Task: estimate the r²SCAN result for silicon-site germanium adjacent to a silicon monovacancy in 4H-CSi (remark: Ge_Si–v_Si can rearrange into a lower defect).
Answer: trap level E_t − E_v (-1/-2) 2.01 eV and trap level E_t − E_v (-2/-3) 2.38 eV

Q: What does PBE0 give for La on Al's site next to Zn on Al's site in α-Al2O3 in R-3c (remark: the host may rearrange around La_Al–Zn_Al(+2))?
A: The trap level E_t − E_v (+2/+1) is 0.77 eV.

Task: estimate the r2SCAN with HSE06 band edges result for the lithium interstitial in Bi2O9Se3 in P2_1/c (remark: further charges may be stable).
Answer: trap level E_t − E_v (+1/0) 3.21 eV and trap depth E_c − E_t (+1/0) 1.57 eV

Q: What does r2SCAN with HSE06 band edges give for gallium-site zinc in ordered inverse spinel Ga2MgO4 in P4_122 (4c lattice site at (0.25, 0.25, 0.38) in reduced coordinates) (remark: further charges may be stable)?
A: The trap level E_t − E_v (0/-1) is 1.46 eV and the trap depth E_c − E_t (0/-1) is 3.29 eV.

Q: What does HSE06 give for selenium-site fluorine in La4O7Se3Si2 in I4_1/amd (4a position with (x, y, z) = (0, 0.75, 0.12))?
A: The trap level E_t − E_v (+1/0) is 3.23 eV and the trap depth E_c − E_t (+1/0) is 0.10 eV.

Q: What does r2SCAN with HSE06 band edges give for Li on Sr's site in SrGeTeO6 in P312 (remark: further charges may be stable)?
A: The trap level E_t − E_v (0/-1) is 1.54 eV and the trap depth E_c − E_t (0/-1) is 3.59 eV.

Task: estimate the r2SCAN with HSE06 band edges result for a calcium monovacancy in Ca3MgO4 in Cmmm (2a position with (x, y, z) = (0, 0, 0)) (remark: further charges may be stable).
Answer: trap level E_t − E_v (-1/-2) 1.17 eV and trap depth E_c − E_t (-1/-2) 4.45 eV

Task: estimate the r2SCAN with HSE06 band edges result for nitrogen-site oxygen in C3N6Y2 in C2/m (4i site at (0.01, 0, 0.24)).
Answer: trap level E_t − E_v (+1/-1) 2.91 eV and trap depth E_c − E_t (+1/-1) 0.66 eV

Task: estimate the DD-RSH-CAM result for C on O's site in Sn2O3 in R-3.
Answer: trap level E_t − E_v (-1/-2) 1.96 eV and trap depth E_c − E_t (-1/-2) 1.93 eV

Task: estimate the HSE06 result for a calcium monovacancy in Ca2Ge3O8 in C2/m.
Answer: trap level E_t − E_v (+3/+2) 0.08 eV, trap depth E_c − E_t (+3/+2) 4.98 eV, trap level E_t − E_v (+2/+1) 1.43 eV, trap depth E_c − E_t (+2/+1) 3.63 eV, trap level E_t − E_v (-1/-2) 1.55 eV and trap depth E_c − E_t (-1/-2) 3.51 eV

Task: estimate the r2SCAN with HSE06 band edges result for interstitial Ag in MgAgSb in I-4c2.
Answer: trap level E_t − E_v (+1/0) 0.29 eV and trap depth E_c − E_t (+1/0) 0.00 eV

Q: What does r2SCAN with HSE06 band edges give for selenium-site fluorine in stannite-type CuInSe4Zn2?
A: The trap level E_t − E_v (+1/-1) is 1.13 eV and the trap depth E_c − E_t (+1/-1) is 0.30 eV.